{"compound": "Co₃Ga", "space_group": "Pm3̄m", "system": "-2% biaxial strain parallel to (001)", "method": "PBEsol+SOC", "D(E) averaged from about 0.2 eV below to about 0.2 eV above EF [states/eV per atom]": 1.568, "maximum local spin moment [Bohr magnetons]": 1.389, "maximum absolute site-resolved orbital moment m_orb [Bohr magnetons]": 0.083}
{"compound": "La₂MgAu₄Sn₃", "space_group": "P4̄m2", "method": "r²SCAN", "ε2^inter(3 eV)": 13, "ε2^inter(5 eV)": 7.0}
{"compound": "alumina", "system": "Si hopping between interstitial positions, corundum, net charge 0", "method": "r²SCAN", "remark": "this method missed its lab check", "activation energy for migration in the (0 0 1) plane [eV]": 2.20}
{"compound": "Ba₄Ge₃S₉Cl₂", "space_group": "P6₃", "method": "rev-vdW-DF2", "formation energy [eV atom⁻¹]": -1.48}
{"compound": "RbNb(AsO4)2", "space_group": "C2/m", "method": "r²SCAN", "electron effective mass along the b axis [m₀]": 0.67, "electron effective mass along the a axis [m₀]": 1.0, "conduction-band effective mass normal to the (001) plane [m₀]": 49}
{"compound": "IrAl₃", "space_group": "P6₃/mmc", "method": "r²SCAN", "C_abs/V of a small sphere in water (400–700 nm) [μm²/μm³]": 8.1, "C_abs/V of a small sphere in water (700–1350 nm) [μm²/μm³]": 5.3}
{"compound": "YPt2GeSi", "space_group": "P4/nmm", "method": "r²SCAN", "elastic stiffness constant C11 [GPa]": 215, "elastic stiffness constant C12 [GPa]": 94.5, "elastic stiffness constant C13 [GPa]": 145, "elastic stiffness constant C33 [GPa]": 226, "elastic stiffness constant C44 [GPa]": 50.9, "elastic stiffness constant C66 [GPa]": -0.6}
{"compound": "Bi₂PdHfO₆", "space_group": "P2₁/c", "method": "r²SCAN", "average volume per atom [Å³/atom]": 14.5}